Simulation summary

Q: What does r2SCAN give for monoclinic La-Ni-Sn compound La2Ni2Sn [C2/c]?
A: The principal EFG component Vzz at the La site is 9.30 ×10²¹ V/m², the quadrupole asymmetry parameter for lanthanum is 0.62, the magnitude of e²qQ/h at the La site is 46.3 MHz, the highest ν_NQR(La) is 9.53 MHz, the principal EFG component Vzz at the Ni site is 7.52 ×10²¹ V/m² and the quadrupole asymmetry parameter for nickel is 0.45.

Task: estimate the r2SCAN result for β-Na2S2 [P63/mmc] (at 300 K).
Answer: phonon frequency at which cumulative κ_lat reaches 50% of the total 75 cm⁻¹ and phonon frequency at which cumulative κ_lat reaches 90% of the total 147 cm⁻¹

Q: What does r2SCAN give for orthorhombic Ca-Mg-Pd compound CaMg3Pd [Cmmm]?
A: The ρλ along the worst axis is 15.4 ×10⁻¹⁶ Ω m².

Q: What does r2SCAN give for Sc6GaAs2S3 [C2/m]?
A: The L* is 68, the a* value is 0.00, the CIELAB b* is 7 and the CIELAB chroma C* is 7.

Q: What does r2SCAN give for stillwellite-type BaBAsO5?
A: The elastic tensor component C11 is 135 GPa, the elastic tensor component C12 is 56.5 GPa, the elastic tensor component C13 is 38.6 GPa, the elastic tensor component C33 is 229 GPa, the elastic tensor component C44 is 35.8 GPa and the elastic tensor component C14 is -0.7 GPa.

Q: What does PBEsol give for orthorhombic CdHg3Se2Te2 [Cmm2]?
A: The heat of formation is -0.24 eV per atom.

Task: estimate the r2SCAN+U result for orthorhombic Eu [Cmme].
Answer: mean Eu spin magnetic moment including the spin polarization it induces 7.78 μB

Q: What does r2SCAN give for tetragonal ScNiRhSi2 (scandium nickel rhodium silicide) [I-4m2]?
A: The elastic tensor component C11 is 238 GPa, the elastic tensor component C12 is 106 GPa, the elastic tensor component C13 is 130 GPa, the elastic tensor component C33 is 289 GPa, the elastic tensor component C44 is 81.7 GPa and the elastic tensor component C66 is 88.4 GPa.

Task: estimate the r2SCAN result for orthorhombic Y-Co-Ga compound Y4CoGa3 [Pmm2].
Answer: ωp 2.62 eV, RMS Fermi velocity 3.15 ×10⁵ m/s, λ × ρ0 23.9 ×10⁻¹⁶ Ω m², smallest principal plasma frequency 1.49 eV, largest principal value of ωp 3.20 eV and ρ × λ (best axis) 16.7 ×10⁻¹⁶ Ω m²

Task: estimate the r2SCAN result for rhombohedral LaNiO (lanthanum nickel oxide) [R-3m].
Answer: magnetization M 0.00 μB/atom

Q: What does r2SCAN+U give for cubic GdNi7O12 (gadolinium nickel oxide) [Im-3]?
A: The crystal density is 6.75 g/cm^3.

Task: estimate the HSE06 result for the complex formed by a silicon vacancy defect and a boron-on-carbon substitution (VSi–BC) in 4H-SiC [P6_3mc] (remark: B_C–v_Si(0) can rearrange into a lower defect; B_C–v_Si can rearrange into a lower defect).
Answer: transition level (0/3+) above Ev 0.25 eV and transition level (0/3+) below Ec 2.89 eV

Task: estimate the r2SCAN with HSE06 band edges result for an oxygen vacancy defect (VO) in orthorhombic Ca2PdO4 (calcium palladium oxide) [Pbam] (site 4g at 0.21 0.05 0) (remark: further charges may be stable).
Answer: no. of unpaired electrons for defect charge 0 0.00, no. of unpaired electrons for defect charge -1 1 and no. of unpaired electrons for defect charge -2 0.00

Task: estimate the r2SCAN+U result for a (1-10)-oriented surface of triclinic Lu2Mo4O15 (lutetium molybdenum oxide) [P-1] (on: cation).
Answer: H2O adsorption energy at a metal or metalloid cation site -1.10 eV, NH3 adsorption energy at a metal or metalloid cation site -1.25 eV and ΔΔE_ads(H2O − NH3) at a metal/metalloid ion site 0.15 eV

Task: estimate the r2SCAN+U+rVV10 result for rhombohedral BiNi2TiO6 (bismuth nickel titanium oxide) [R3].
Answer: V/N 11.1 A^3/atom

Q: What does r2SCAN give for monoclinic SrCa3Sn4O12 (strontium calcium tin oxide) [Pm]?
A: The elastic tensor component C44 is 98.1 GPa, the elastic tensor component C55 is 88.9 GPa, the elastic tensor component C66 is 81.9 GPa, the elastic tensor component C15 is -4.0 GPa, the elastic tensor component C25 is -0.3 GPa and the elastic tensor component C35 is -1.5 GPa.

Task: estimate the r2SCAN+U result for orthorhombic Sr2VO4.
Answer: crystal density 4.67 g/cm^3

Q: What does r2SCAN give for triclinic InTaF6 (indium tantalum fluoride) [P1]?
A: The hole mass 10° off [1−10] is 1.7 mₑ, the hole mass 20° off [01−1] is 1.7 mₑ and the hole mass 3° off [111] is 2.3 mₑ.

Q: What does LDA give for orthorhombic S [Cmcm] (at 6 GPa)?
A: The theoretical Eg (direct) is 0.885 eV.

Q: What does r2SCAN shifted to the HSE06 gap give for Ba(SH)2 [Pnma]?
A: The photon energy at which the direct absorption coefficient reaches 1 μm⁻¹ is 4.77 eV, the theoretical E_onset − Eg is 0.31 eV, the photon energy at which the direct absorption coefficient reaches 10 μm⁻¹ is 5.23 eV, the optical absorption coefficient for vertical transitions at a wavelength of 589 nm is 0.00 per μm and the theoretical maximum power conversion efficiency of a 0.5 μm thick solar cell from direct absorption is 0.0 %.

Q: What does r2SCAN give for tetragonal Co-Ni-Cu compound CoNi4Cu [P4/mmm]?
A: The ρλ along the worst axis is 7.03 ×10⁻¹⁶ Ω m² and the current spin polarisation P is 46 %.

Q: What does r2SCAN give for monoclinic AgGe13Si17P [Pm]?
A: The Ag 4d orbital occupancy per atom is 9.6, the EF-referenced center of mass of the occupied Ag 4d partial DOS is -5.54 eV, the Ge 4s orbital occupancy per atom is 1.3, the EF-referenced center of mass of the occupied Ge 4s partial DOS is -9.57 eV, the Ge 4p orbital occupancy per atom is 2.7 and the EF-referenced center of mass of the occupied Ge 4p partial DOS is -3.97 eV.

Q: What does r2SCAN + spin-orbit coupling give for cubic ordered Ga0.875Al0.125P [F-43m]?
A: The Seebeck coefficient S of the undoped material at 900 K is -90 μV K⁻¹.

Task: estimate the r2SCAN result for La2AlN3 [C2/c].
Answer: theoretical lowest direct bandgap 2.08 eV

Q: What does r2SCAN+rVV10 give for Cs2GaAlSe4 [C2]?
A: The principal EFG component Vzz at the Ga site is -1.03 ×10²¹ V/m², the quadrupole asymmetry parameter for gallium is 0.01, the magnitude of e²qQ/h at the Ga site is 4.27 MHz, the highest ν_NQR(Ga) is 2.14 MHz, the principal EFG component Vzz at the Al site is -0.22 ×10²¹ V/m² and the quadrupole asymmetry parameter for aluminum is 0.02.

Q: What does r2SCAN+U give for tetragonal Ni2FeF6 (nickel iron fluoride) [P4_2/mnm]?
A: The theoretical lowest direct bandgap is 2.76 eV.

Q: What does r2SCAN give for tetragonal Ta-Pd compound Ta5Pd [P4/mmm]?
A: The density of states within about 0.2 eV of the Fermi energy is 0.922 states/eV per atom, the direction-averaged Drude plasma frequency is 5.457 eV, the in-plane Drude plasma frequency is 6.019 eV, the intraband plasma energy for polarisation parallel to the c axis is 4.109 eV, the ρ × λ (directional average) is 8.827 10⁻¹⁶ Ω m² and the in-plane ρ0 × λ (⊥ c) is 7.316 10⁻¹⁶ Ω m².

Q: What does r2SCAN give for the complex formed by a magnesium-on-aluminum substitution and a chlorine-on-oxygen substitution (MgAl–ClO) in corundum (Al2O3)?
A: The transition level (0/2+) above Ev is -0.08 eV.

Q: What does PBEsol give for CaPtAu2 [P4/mmm]?
A: The θD^el is 226.6 K.

Task: estimate the r2SCAN result for monoclinic CoCrS3 (cobalt chromium sulfide) [P2_1/m] (at 600 K).
Answer: lattice thermal conductivity along the a axis within a single 100 nm grain 3.0 W/(m K), lattice thermal conductivity along the b axis within a single 100 nm grain 7.0 W/(m K) and single-grain lattice thermal conductivity κl (c axis, 100 nm grain) 2.1 W/(m K)

Q: What does r2SCAN+U give for triclinic CuTa2O6 (copper tantalum oxide) [P-1]?
A: The Cu 3d orbital occupancy per atom is 9.2, the normalized first moment of the occupied Cu 3d projected density of states about the VBM is -3.08 eV, the Ta 5d orbital occupancy per atom is 2.4, the normalized first moment of the occupied Ta 5d projected density of states about the VBM is -3.90 eV, the O 2p orbital occupancy per atom is 4.9 and the normalized first moment of the occupied O 2p projected density of states about the VBM is -2.75 eV.

Task: estimate the r2SCAN result for trigonal La-Pt-Al compound La2Pt6Al [P-3m1].
Answer: quadrupole asymmetry parameter for lanthanum 0.00, principal EFG component Vzz at the Al site -2.56 ×10²¹ V/m² and quadrupole asymmetry parameter for aluminum 0.00